Computed values

Task: estimate the r²SCAN result for Pd7Co in Fm-3m.
Answer: electric field gradient (EFG) Vzz at cobalt nuclei 0.00 ×10²¹ V/m²

Q: What does r2SCAN+rVV10 give for C11H8AgN5O3 in P-1?
A: The electric field gradient (EFG) Vzz at silver nuclei is -14.6 ×10²¹ V/m² and the (Vxx − Vyy)/Vzz at the Ag site is 0.27.

Q: What does r²SCAN give for PtSrSi2 in Cmcm?
A: The electric field gradient (EFG) Vzz at strontium nuclei is 2.68 ×10²¹ V/m², the (Vxx − Vyy)/Vzz at the Sr site is 0.18, the magnitude of CQ(Sr) is 19.8 MHz and the Sr NQR frequency ν_NQR (highest line) is 3.29 MHz.

Q: What does r2SCAN+rVV10 give for Bi2LaLi in P4/nmm?
A: The electric field gradient (EFG) Vzz at lithium nuclei is 0.00 ×10²¹ V/m², the electric field gradient (EFG) Vzz at lanthanum nuclei is 6.20 ×10²¹ V/m², the (Vxx − Vyy)/Vzz at the La site is 0.00, the magnitude of CQ(La) is 30.9 MHz and the La NQR frequency ν_NQR (highest line) is 6.61 MHz.